DFT results

[DFT (r2SCAN)] Nb2V4Ge3C3 in C2/c: conventional cell volume = 604.3 Å³, number of formula units Z = 4
[SevenNet-0 (machine-learned potential)] double perovskite Cs2NaScBr6 in Fm-3m: cell volume V (Z = 4) = 1438 Å³
[DFT (r2SCAN)] KAlSTe in Pmm2: volume of the conventional unit cell = 128.6 Å³, number of atoms in the cell = 4
[r2SCAN+rVV10] CoGeNS2 in P63/mmc: conventional cell volume (10 atoms) = 136.7 Å³
[DFT (r2SCAN)] Pb3ZnNb2O9 in Cm: unit cell volume (30 atoms) = 409.5 Å³
[SevenNet-l3i5 (machine-learned potential)] Sc2In2AlN5 in Imm2: volume of the conventional unit cell (20 atoms) = 233.4 Å³
[PET-OMat-S (machine-learned potential)] MnVSi2 in P2_1: conventional cell volume (8 atoms) = 99.53 Å³, volume per atom = 12.44 Å³
[DFT (r2SCAN)] ThSbSe in P4/nmm: cell volume (Z = 2) = 161.5 Å³
[SevenNet-l3i5 (machine-learned potential)] ordered Cs0.5Rb0.5LaO2 in P-6m2: unit-cell volume = 166.8 Å³, number of atoms in the cell = 8
[DFT (r2SCAN)] Na3ThF7 in Cm: volume of the conventional unit cell = 342.8 Å³, number of formula units Z = 2, volume per atom = 15.58 Å³
[DFT (r2SCAN)] Cs2PoS2 in Immm: volume of the conventional unit cell (Z = 2) = 354.4 Å³, volume per atom = 35.44 Å³
[DFT (PBEsol)] Zr5CrN6 in C2/m (remark: not the ground state): unit cell volume = 271.7 Å³, number of atoms in the cell = 24
[vdW-DF2] NiMoP2 in P6_3/mmc: unit cell volume (Z = 2) = 118.4 Å³
[DFT (r2SCAN)] ScAgSe2 in P2_12_12_1: volume of the conventional unit cell = 357.3 Å³, number of atoms in the cell = 16
[DFT (r2SCAN)] cadmium tin diarsenide in P-4m2: cell volume V = 113.5 Å³, number of atoms in the cell = 4, volume per atom = 28.39 Å³
[PET-OMAD-S (machine-learned potential)] HgBe4SSe4 in R3m: unit cell volume (hexagonal axes) = 547.0 Å³, number of atoms in the cell = 30